crystal; space group; functional; remark; θCW [K]
C14H16CuN2O6; P2_1/c; r2SCAN+rVV10; -; -0.47
CsTlTcCl6; P-31c; r2SCAN+rVV10; -; -36
K2PaOsO6; Fm-3m; DFT (r2SCAN); -; -511
RbNa2Fe3(P2O7)2Cl; C2/c; r2SCAN+U; -; -33
Rb2CaVF6; Fm-3m; r2SCAN+U; -; -2.1
PbCrReO6; P312; r2SCAN+U; -; -6.0
AgMnF4·4H2O; P2_1/m; r2SCAN+U+rVV10; -; 4.8
YTi2; Cmcm; DFT (r2SCAN); The state that began with all its spins parallel has lost its moments, and lies 20 meV per spin above this order in r2SCAN, which is far less than parallel spins do in the model. So its spins don't follow the model, and none of these values can be relied on; -396
MgCo3O6; C2; r2SCAN+U; -; -32
K2RuCl6; C2/m; r2SCAN+rVV10; -; -60
NaSr2CrF8; P2_1/c; r2SCAN+U; -; 0.35
KCdCrF6; P-31c; r2SCAN+U; -; -0.81
TiBrCl; Pmn21; r2SCAN+U+rVV10; -; -147
CaAg2F6; P-1; r2SCAN+rVV10; -; -33
CaCoF4; I4/mcm; r2SCAN+U; -; -5.8
AgNiAlF6; P-31c; r2SCAN+U; -; -0.63